When CrBr3 (R-3) is calculated with r2SCAN+U+rVV10, the net magnetic moment is 0.75 μB per atom. Experimentally, CrBr3 (R-3) has a saturation moment per atom of 0.75 μB (BiI3 type, saturation magnetization, easy axis c). When La₂NSe (#129) is calculated with r2SCAN, the net magnetic moment is 0.00 μB per atom. When CdAu₂SiSeS₃ (#8) is calculated with HSE06, the net magnetic moment is 0.00 μB per atom. We ran r2SCAN+rVV10 on Tl2Np2ZrSe6 (C2/m) and found that its net magnetic moment is 0.73 μB per atom. We ran r2SCAN on Rb3TiF8 (Cmcm) and found that its net magnetic moment is 0.08 μB per atom. When Cu₁₂Fe₁₇OsO₄₀ (#12) is calculated with r2SCAN, the net magnetic moment is 0.06 μB per atom. When W₄Mn (#87) is calculated with HSE06, the net magnetic moment is 0.53 μB per atom. When Y₂ThGe₂Te (#59) is calculated with r2SCAN, the net magnetic moment is 0.00 μB per atom. When MgFe6Ge6 (Immm) is calculated with r2SCAN, the net magnetic moment is 0.00 μB per atom. We ran r2SCAN on CoNi₂Pt₃Cu₆ (#12) and found that its net magnetic moment is 0.23 μB per atom. When La₃CoPt (#14) is calculated with r2SCAN, the net magnetic moment is 0.00 μB per atom. We ran r2SCAN+rVV10 on Ni₄SnSb₁₂ (#204) and found that its net magnetic moment is 0.00 μB per atom. When TiVPtTe₆ (#8) is calculated with HSE06+D3(BJ), the net magnetic moment is 0.20 μB per atom. We ran r2SCAN on SnTa₃(PO₄)₆ (#146) and found that its net magnetic moment is 0.03 μB per atom. When LaInN₂ (#26) is calculated with HSE06, the net magnetic moment is 0.00 μB per atom. When Co₅Ni₄ (#139) (under +1.5% shear between [001] and [110]) is calculated with BEEF-vdW, the net magnetic moment is 1.17 μB per atom. When ScCo₃ (#221) is calculated with r2SCAN, the net magnetic moment is 0.94 μB per atom. When Co₂Mn₂Si₃PN₈ (#81) is calculated with r2SCAN, the net magnetic moment is 0.00 μB per atom. When ScRu₂Si (#225) is calculated with r2SCAN, the net magnetic moment is 0.00 μB per atom. We ran r2SCAN+rVV10 on Ta₂Pd₃Se₈ (#55) and found that its net magnetic moment is 0.00 μB per atom. We ran r2SCAN+U on RaWF6 (C2/m) and found that its net magnetic moment is 0.25 μB per atom. When KNa₂PuCl₆ (#146) is calculated with r2SCAN+U, the net magnetic moment is 0.50 μB per atom. When monazite-type EuPO₄ is calculated with PBEsol, the net magnetic moment is 1.00 μB per atom. We ran r2SCAN on Co₁₅RuAl₁₅B (#8) and found that its net magnetic moment is 0.01 μB per atom.